DFT results

B₃V (#12)
functional: r²SCAN
e-ph coupling constant: 0.206
mean free path l_e of conduction electrons at 300 K: 18.09 nm

GeSi₃ (#9), uniaxial strain ε = -3% along [100]
functional: PBEsol
remark: doubtful
e-ph coupling constant: 0.505
mean free path l_e of conduction electrons at 300 K: 4.115 nm